Computed values

r2SCAN meta-GGA gives ordered SrZr₀.₂Ti₀.₈O₃ (P4/mmm) a principal component of the electric field gradient at the zirconium site of 17.0 ×10²¹ V/m², an EFG asymmetry parameter η at the Zr site of 0.00, a Zr quadrupolar coupling magnitude of 72.5 MHz and a max. NQR freq. (Zr) of 21.7 MHz.

r2SCAN meta-GGA gives Mg₃Ag₆In₂ (C2/m) a principal component of the electric field gradient at the indium site of -8.68 ×10²¹ V/m², an EFG asymmetry parameter η at the In site of 0.07, an In quadrupolar coupling magnitude of 162 MHz and a max. NQR freq. (In) of 27.0 MHz.

r2SCAN meta-GGA predicts that CaMg₆Al (Amm2) has a principal component of the electric field gradient at the calcium site of -0.35 ×10²¹ V/m², an EFG asymmetry parameter η at the Ca site of 0.37, a Ca quadrupolar coupling magnitude of 0.347 MHz, a max. NQR freq. (Ca) of 0.073 MHz, a principal component of the electric field gradient at the aluminum site of -2.13 ×10²¹ V/m² and an EFG asymmetry parameter η at the Al site of 0.43.

r2SCAN meta-GGA gives Ag₂PbMgF₆ (P2₁/c) a principal component of the electric field gradient at the silver site of -4.24 ×10²¹ V/m², an EFG asymmetry parameter η at the Ag site of 0.74, a principal component of the electric field gradient at the lead site of 6.05 ×10²¹ V/m², an EFG asymmetry parameter η at the Pb site of 0.28, a principal component of the electric field gradient at the magnesium site of 0.34 ×10²¹ V/m² and an EFG asymmetry parameter η at the Mg site of 0.81.

r2SCAN meta-GGA gives La₂Cu₄AuGe₃ (P4̄m2) a principal component of the electric field gradient at the lanthanum site of 2.80 ×10²¹ V/m², an EFG asymmetry parameter η at the La site of 0.91, a La quadrupolar coupling magnitude of 14.0 MHz and a max. NQR freq. (La) of 2.73 MHz.

r2SCAN meta-GGA predicts that Y₂MgPt₂ (P4/mbm) has a principal component of the electric field gradient at the yttrium site of 5.01 ×10²¹ V/m², an EFG asymmetry parameter η at the Y site of 0.57, a principal component of the electric field gradient at the magnesium site of 1.49 ×10²¹ V/m², an EFG asymmetry parameter η at the Mg site of 0.00, a Mg quadrupolar coupling magnitude of 7.16 MHz and a max. NQR freq. (Mg) of 2.15 MHz.

r2SCAN meta-GGA predicts that TaMnRuPt (Pmmm) has a principal component of the electric field gradient at the tantalum site of 5.03 ×10²¹ V/m², a Ta quadrupolar coupling magnitude of 385 MHz, a max. NQR freq. (Ta) of 81.4 MHz and a principal component of the electric field gradient at the manganese site of 0.49 ×10²¹ V/m².

r2SCAN+rVV10 gives C₁₄H₁₂N₂O₃S (P1̄) a principal component of the electric field gradient at the sulfur site of 7.79 ×10²¹ V/m², an EFG asymmetry parameter η at the S site of 0.03, a S quadrupolar coupling magnitude of 13.1 MHz and a max. NQR freq. (S) of 6.54 MHz.

r2SCAN meta-GGA gives La₃RhPdPtSn₃ (P6̄) a principal component of the electric field gradient at the palladium site of 19.8 ×10²¹ V/m², an EFG asymmetry parameter η at the Pd site of 0.00, a Pd quadrupolar coupling magnitude of 315 MHz, a max. NQR freq. (Pd) of 94.6 MHz, a principal component of the electric field gradient at the tin site of 10.7 ×10²¹ V/m² and an EFG asymmetry parameter η at the Sn site of 0.97.

r2SCAN+U gives Mn₂Si₂O₇ (C2/m) a principal component of the electric field gradient at the manganese site of 1.60 ×10²¹ V/m², an EFG asymmetry parameter η at the Mn site of 0.20, a Mn quadrupolar coupling magnitude of 12.8 MHz, a max. NQR freq. (Mn) of 3.80 MHz, a principal component of the electric field gradient at the silicon site of 2.12 ×10²¹ V/m² and an EFG asymmetry parameter η at the Si site of 0.16.

r2SCAN+rVV10 gives C₁₇H₁₃NO (P1̄) a principal component of the electric field gradient at the oxygen site of -12.5 ×10²¹ V/m², an EFG asymmetry parameter η at the O site of 0.80, an O quadrupolar coupling magnitude of 7.75 MHz, a max. NQR freq. (O) of 2.12 MHz, a principal component of the electric field gradient at the nitrogen site of -3.88 ×10²¹ V/m² and an EFG asymmetry parameter η at the N site of 0.83.

r2SCAN+rVV10 predicts that CsLiUP₂S₈ (R3̄c) has a principal component of the electric field gradient at the lithium site of -0.081 ×10²¹ V/m², an EFG asymmetry parameter η at the Li site of 0.12, a Li quadrupolar coupling magnitude of 0.078 MHz, a max. NQR freq. (Li) of 0.039 MHz, a principal component of the electric field gradient at the phosphorus site of 1.22 ×10²¹ V/m² and an EFG asymmetry parameter η at the P site of 0.28.

r2SCAN meta-GGA predicts that Ca₂Ag₁₅In₂ (R3̄m) has a principal component of the electric field gradient at the calcium site of 0.63 ×10²¹ V/m², an EFG asymmetry parameter η at the Ca site of 0.00, a Ca quadrupolar coupling magnitude of 0.621 MHz, a max. NQR freq. (Ca) of 0.133 MHz, a principal component of the electric field gradient at the indium site of -6.88 ×10²¹ V/m² and an EFG asymmetry parameter η at the In site of 0.00.

r2SCAN meta-GGA gives SrRh₆SiAs₃ (P6̄m2) a principal component of the electric field gradient at the arsenic site of 5.16 ×10²¹ V/m², an EFG asymmetry parameter η at the As site of 0.67, an As quadrupolar coupling magnitude of 38.8 MHz and a max. NQR freq. (As) of 20.8 MHz.

r2SCAN meta-GGA gives URuB₄ (Cmmm) a principal component of the electric field gradient at the ruthenium site of 2.18 ×10²¹ V/m², an EFG asymmetry parameter η at the Ru site of 0.62, a Ru quadrupolar coupling magnitude of 24.3 MHz and a max. NQR freq. (Ru) of 6.83 MHz.

r2SCAN meta-GGA predicts that ZrAg₂Zn (P4mm) has a principal component of the electric field gradient at the zirconium site of 3.66 ×10²¹ V/m², an EFG asymmetry parameter η at the Zr site of 0.00, a Zr quadrupolar coupling magnitude of 15.6 MHz, a max. NQR freq. (Zr) of 4.67 MHz, a principal component of the electric field gradient at the zinc site of -0.25 ×10²¹ V/m² and an EFG asymmetry parameter η at the Zn site of 0.00.